When tetragonal Ga4NAs2Sb (space group I-42m, tetragonal) is calculated with TASK, the hole mass (harmonic mean over directions) is 0.203 m_e. When monoclinic Ba2SnTe3 (space group C2/c, monoclinic) (P = 3 GPa) is calculated with DFT (r2SCAN), the hole mass (harmonic mean over directions) is 0.820 m_e. We ran rVV10 on triclinic C6H8Te4 (space group P1, triclinic) (P = 4 GPa) and found that its hole mass (harmonic mean over directions) is 0.771 m_e. When Al2PAs (space group I-42d) is calculated with DFT-PBEsol, the hole mass (harmonic mean over directions) is 0.290 m_e, the shear modulus (Hill average) is 42.54 GPa, the Young's modulus (Hill average) is 108.3 GPa, the elastic constant C11 is 117.7 GPa and the elastic constant C12 is 60.13 GPa. We ran DFT-PBEsol on orthorhombic Li9BiSb2 (space group Immm, orthorhombic) and found that its hole mass (harmonic mean over directions) is 0.252 m_e, its shear modulus (Hill average) is 26.13 GPa, its Young's modulus (Hill average) is 61.84 GPa, its highest zone-centre vibration of the computed cell is 400.4 cm⁻¹, its energy of mixing from Li3Sb and Li3Bi in the Fm-3m structure is 1.212 meV/atom and its Poisson's ratio (Hill average) is 0.183. When tetragonal Ba2GaO3Br (space group P4/nmm, tetragonal) is calculated with MS1, the hole mass (harmonic mean over directions) is 1.778 m_e. When hexagonal InAl3S4 (space group P6_3mc, hexagonal) is calculated with DFT (LDA), the hole mass (harmonic mean over directions) is 0.638 m_e. When tetragonal LiHg2InS4 (space group I-4, tetragonal) is calculated with AM05, the hole mass (harmonic mean over directions) is 0.378 m_e. When Y4C3 (space group I-43d) (at 3 GPa) is calculated with DFT-PBEsol (remark: doubtful: the gap is so narrow that the bands may be inverted), the hole mass (harmonic mean over directions) is 0.089 m_e. When cubic ZrRuAl2 (space group F-43m, cubic) is calculated with DFT-PBEsol, the hole mass (harmonic mean over directions) is 0.451 m_e, the shear modulus (Hill average) is 41.91 GPa, the Young's modulus (Hill average) is 115.6 GPa, the elastic constant C11 is 173.0 GPa and the elastic constant C12 is 152.0 GPa. We ran DFT (r2SCAN) on Li2CaMgCl6 (space group R3) and found that its hole mass (harmonic mean over directions) is 1.292 m_e. We ran DFT (r2SCAN) on monoclinic Ba2CN2Cl2 (space group C2/m, monoclinic) (with the lattice vectors of Eu2CN2Cl2) and found that its hole mass (harmonic mean over directions) is 3.754 m_e. When triclinic TlC4O2F2 (space group P-1, triclinic) (uniaxial strain ε = -0.75% along [010]) is calculated with DFT-PBEsol (remark: doubtful), the hole mass (harmonic mean over directions) is 2.873 m_e. When tetragonal Mg4ZnSe5 (space group I-4m2, tetragonal) is calculated with mBJ, the hole mass (harmonic mean over directions) is 0.794 m_e. We ran GLLB-SC on rhombohedral CdCN2 (cadmium carbodiimide) (space group R-3m, rhombohedral) (-2.4% equibiaxial strain in (0001), other strain components zero) (remark: doubtful) and found that its hole mass (harmonic mean over directions) is 0.976 m_e. We ran DFT (r2SCAN) on Cu3AgTiTe4 (space group I222) (-2.4% biaxial strain in the (001) plane) (remark: doubtful) and found that its hole mass (harmonic mean over directions) is 0.805 m_e. We ran DFT-PBEsol on orthorhombic SrGeSe2 (space group Pmc2_1, orthorhombic) (with the lattice vectors of SrSnSe2) and found that its hole mass (harmonic mean over directions) is 0.418 m_e. We ran DFT (LDA) on tetragonal Ga2Te5 (digallium pentatelluride) (space group I4/m, tetragonal) (uniaxial strain ε = +3% along [100]) (remark: doubtful) and found that its hole mass (harmonic mean over directions) is 0.442 m_e. When monoclinic Zn2HgSe2Te (space group Cm, monoclinic) is calculated with DFT-PBEsol (remark: doubtful: the gap is so narrow that the bands may be inverted), the hole mass (harmonic mean over directions) is 0.073 m_e. We ran DFT (r2SCAN) on Cd6TiO8 (space group Fm-3m) (at 6 GPa) and found that its hole mass (harmonic mean over directions) is 0.843 m_e. When triclinic SnGe7Si4 (space group P1, triclinic) is calculated with hybrid DFT (HSE06), the hole mass (harmonic mean over directions) is 0.129 m_e and the energy of mixing from Ge2Si and Sn2Si in the Imma structure is 11.94 meV/atom. When tetragonal GeSn2Zn3O6 (space group P4mm, tetragonal) (P = 2 GPa) is calculated with rev-vdW-DF2 (remark: doubtful), the hole mass (harmonic mean over directions) is 0.879 m_e. When orthorhombic Cu3ClI2 (space group Imm2, orthorhombic) is calculated with DFT (LDA), the hole mass (harmonic mean over directions) is 0.441 m_e. We ran PBEsol+D3 on rhombohedral BaSrSeTe (space group R3m, rhombohedral) and found that its hole mass (harmonic mean over directions) is 0.394 m_e. When Mo2S3Te (space group P2/m) is calculated with DFT (LDA), the hole mass (harmonic mean over directions) is 1.023 m_e. When rhombohedral CaIn2SnO6 (space group R3, rhombohedral) is calculated with DFT (LDA), the hole mass (harmonic mean over directions) is 2.979 m_e. When a 2D form of monoclinic MoO2Cl2 (molybdenum dioxydichloride) (space group Cc, monoclinic) (2L) is calculated with rVV10 (remark: doubtful), the hole mass (harmonic mean over directions) is 6.899 m_e. We ran BEEF-vdW on orthorhombic BeMg3TeS3 (space group Amm2, orthorhombic) and found that its hole mass (harmonic mean over directions) is 0.485 m_e and its median energy of the optical transitions is 6.323 eV. When tetragonal MgCd2ZnTe4 (space group I-4, tetragonal) is calculated with MS-B86bl, the hole mass (harmonic mean over directions) is 0.256 m_e. When C23H12F3NO6S4 (space group P-1) (at 2 GPa) is calculated with rVV10 (remark: doubtful), the hole mass (harmonic mean over directions) is 3.932 m_e. We ran DFT-PBEsol on monoclinic BaSrAg4S4 (space group C2/m, monoclinic) and found that its hole mass (harmonic mean over directions) is 0.328 m_e, its shear modulus (Hill average) is 23.11 GPa, its Young's modulus (Hill average) is 61.84 GPa, its highest zone-centre vibration of the computed cell is 267.7 cm⁻¹, its energy of mixing from SrAg2S2 and BaAg2S2 in the P-3m1 structure is 5.765 meV/atom and its Poisson's ratio (Hill average) is 0.338. When tetragonal Sc2InAl2N5 (space group I4mm, tetragonal) is calculated with MS1, the hole mass (harmonic mean over directions) is 0.546 m_e.